TM run on Mn2Rh3Sb in P-3m1 finished: volume of the conventional unit cell (Z = 1) = 88.31 Å³, volume per atom = 14.72 Å³
DFT-PBE run on As4Si3 in P-43m finished: unit-cell volume (7 atoms) = 154.7 Å³, volume per atom = 22.11 Å³
DFT-r2SCAN run on Nd2Pd3Ge5 in Ibam finished: volume of the conventional unit cell = 762.0 Å³, number of atoms in the cell = 40
DFT-r2SCAN run on AgCo2Tm5 in I4/mcm finished: cell volume = 707.8 Å³, number of atoms in the cell = 32, volume per atom = 22.12 Å³